DFT results

cubic TaNbVW [F-43m]; hybrid DFT (HSE06); calculated Eg 0.00 eV
ScOs2 [Fd-3m]; DFT-PBEsol; a-axis lattice constant 7.318 angstrom; ρ 14.42 g/cm³; average distance from each atom to its closest neighbor 2.736 angstrom